First-principles data

When BeInAl2SiN5 (space group P21, No. 4) is calculated with HSE06, the theoretical electronic band gap is 4.5 eV.
When BaCaTi2O6 (barium calcium titanium oxide) (space group Amm2, No. 38) is calculated with r²SCAN, the average electron effective mass is 0.85 m_e.
When intermetallic YZn3 (space group Pmmn, No. 59) is calculated with r²SCAN, the shear modulus is 41.8 GPa, the Young's modulus is 107 GPa, the Poisson's ratio σ is 0.28, the ρ is 6.42 g/cm3, the bulk modulus B is 79.9 GPa and the universal elastic anisotropy (A_U) is 0.96.
When a BiPt/hafnium oxide stack is calculated with r²SCAN (remark: a learned potential made the glass), the Φ_m of the separated electrode is 3.92 eV and the rigid work of separation is 0.228 J/m2.
When the (101) surface of YGeS (space group P4/nmm) (10.3 Å film) is calculated with r²SCAN, the WF is 4.3 eV.
When Nb3Mn3Ge2Si (space group P-62m, No. 189) is calculated with r²SCAN, the average partial charge on niobium by Bader partitioning is 0.94 e, the average partial charge on manganese by Bader partitioning is 0.27 e, the average partial charge on germanium by Bader partitioning is -1.29 e and the average partial charge on silicon by Bader partitioning is -1.06 e.
We ran PBEsol on SrHfO3 (strontium hafnium oxide) (space group C2/m, No. 12) and found that its highest Γ-point phonon frequency of the simulation cell is 650.2 cm-1.
We ran HSE06+BSE on Sr4ZnO5 (strontium zinc oxide) (space group I4, No. 79) and found that its refractive index at λ = 589 nm from the Bethe–Salpeter equation is 2.031.